First-principles data

monoclinic AuRh(SO4)2 (space group C2/m)
functional: r²SCAN shifted to the HSE06 gap
refractive index at 589 nm (at 39° from c): 1.97
refractive index at 589 nm (along b): 2.01
refractive index at 589 nm (at 47° from a): 2.15

monoclinic KSn(C2O4)F (space group P21/c)
functional: r²SCAN+rVV10 shifted to the HSE06 gap
refractive index at 589 nm (nearly perpendicular to the bc plane): 1.62
refractive index at 589 nm (at 7° from c): 1.79
refractive index at 589 nm (along b): 1.99

monoclinic C10H12N2O5S (space group P21)
functional: r²SCAN+rVV10 shifted to the HSE06 gap
refractive index at 589 nm (at 42° from a): 1.65
refractive index at 589 nm (along b): 1.72
refractive index at 589 nm (at 39° from c): 1.79

tetragonal Ag2CdSiTe4 (space group I-42m)
functional: r²SCAN+rVV10 shifted to the HSE06 gap
refractive index at 589 nm (across c): 3.34
refractive index at 589 nm (along c): 3.59